Calculated properties

Ti2CoPt in P4/mmm by r²SCAN → T_C 345 K, mean-field ordering temperature 406 K, Θ_CW 406 K
Rh2CuSb in Fm-3m, no. 225 by r²SCAN → T_C 19 K, mean-field ordering temperature 22 K, Θ_CW 22 K, energy width of the spin-wave spectrum 160 meV
Pd5Pt in C2/m, no. 12 by r²SCAN → T_C 379 K, mean-field ordering temperature 468 K, Θ_CW 468 K, energy width of the spin-wave spectrum 873 meV
GeVF5 in C2/c by r2SCAN+U → T_C 8.1 K, mean-field ordering temperature 28 K, Θ_CW 28 K, energy width of the spin-wave spectrum 14 meV, spin-wave exchange stiffness D 6.3 meV Å², micromagnetic exchange stiffness 0.05 pJ/m
GdCrIrO6 in P-31c, no. 163 by r²SCAN → T_C 232 K
LiEuVF6 in C2/c, no. 15 by r2SCAN+U → T_C 38 K, mean-field ordering temperature 55 K, Θ_CW 31 K, energy width of the spin-wave spectrum 18 meV, spin-wave exchange stiffness D 15 meV Å², micromagnetic exchange stiffness 0.45 pJ/m
SrMnAsO6 in P312, no. 149 by r²SCAN → T_C 231 K, mean-field ordering temperature 350 K, Θ_CW 350 K, energy width of the spin-wave spectrum 136 meV
Pd5Au in C2/m, no. 12 by r²SCAN → T_C 268 K, mean-field ordering temperature 322 K, Θ_CW 321 K, energy width of the spin-wave spectrum 685 meV
La2YSn2 in P4/mbm, no. 127 by r²SCAN → T_C 45 K, mean-field ordering temperature 54 K, Θ_CW 52 K, energy width of the spin-wave spectrum 202 meV
Ni2InTaO6 in R3 by r2SCAN+U → T_C 40 K, mean-field ordering temperature 66 K, Θ_CW -75 K, energy width of the spin-wave spectrum 19 meV
ZnCrSiO5 in P-1 by r2SCAN+U → T_C 50 K, mean-field ordering temperature 139 K, Θ_CW 139 K, energy width of the spin-wave spectrum 69 meV, spin-wave exchange stiffness D 32 meV Å², micromagnetic exchange stiffness 0.30 pJ/m
TaV3Mn4 in Pmmm, no. 47 by r²SCAN (remark: may be wrong, to judge by measurements) → T_C 2400 K, mean-field ordering temperature 3380 K, Θ_CW -5890 K, energy width of the spin-wave spectrum 958 meV
V2NiRh5 in I4/mmm, no. 139 by r²SCAN → T_C 122 K, mean-field ordering temperature 152 K, Θ_CW 152 K, energy width of the spin-wave spectrum 170 meV
CuInGaO4 in R3m, no. 160 by r2SCAN+U → T_C 9.0 K, mean-field ordering temperature 17 K, Θ_CW 17 K, energy width of the spin-wave spectrum 13 meV
Ta3W(PO4)6 in R3, no. 146 by r2SCAN+U → T_C 0.42 K, mean-field ordering temperature 0.56 K, Θ_CW 0.56 K, energy width of the spin-wave spectrum 0.14 meV
MnRuSi2 in Pmma, no. 51 by r²SCAN → T_C 170 K, mean-field ordering temperature 209 K, Θ_CW 209 K
Sr2MgSbO6 in Fm-3m, no. 225 by r²SCAN → T_C 119 K, mean-field ordering temperature 180 K, Θ_CW 180 K, energy width of the spin-wave spectrum 808 meV
Na3AgF6 in P2_1/c, no. 14 by r²SCAN → T_C 5.2 K, mean-field ordering temperature 7.0 K, Θ_CW 7.0 K, energy width of the spin-wave spectrum 3.5 meV, spin-wave exchange stiffness D 8.3 meV Å², micromagnetic exchange stiffness 0.05 pJ/m
CrSnGeO6 in P4_2nm, no. 102 by r2SCAN+U → T_C 11 K, mean-field ordering temperature 18 K, Θ_CW 18 K, energy width of the spin-wave spectrum 14 meV, spin-wave exchange stiffness D 8.4 meV Å², micromagnetic exchange stiffness 0.07 pJ/m
Na5Cr(PO4)2F2 in P-3, no. 147 by r2SCAN+U → T_C 2.1 K, mean-field ordering temperature 4.5 K, Θ_CW 4.5 K, energy width of the spin-wave spectrum 1.2 meV, spin-wave exchange stiffness D 1.6 meV Å², micromagnetic exchange stiffness 0.01 pJ/m
V3Ru4Ga in Pmmm, no. 47 by r²SCAN → T_C 161 K, mean-field ordering temperature 200 K, Θ_CW 186 K, energy width of the spin-wave spectrum 415 meV
ZnCr5S8 in I-4m2, no. 119 by r²SCAN → T_C 217 K, mean-field ordering temperature 348 K, Θ_CW 345 K, energy width of the spin-wave spectrum 94 meV, spin-wave exchange stiffness D 86 meV Å², micromagnetic exchange stiffness 2.2 pJ/m
Mn3OF5 in P-1, no. 2 by r2SCAN+U → T_C 93 K, mean-field ordering temperature 277 K, Θ_CW 113 K, energy width of the spin-wave spectrum 61 meV, spin-wave exchange stiffness D 86 meV Å², micromagnetic exchange stiffness 1.2 pJ/m
Hf2CuAl3 in R-3m by r²SCAN → T_C 37 K, mean-field ordering temperature 75 K, Θ_CW 75 K, energy width of the spin-wave spectrum 268 meV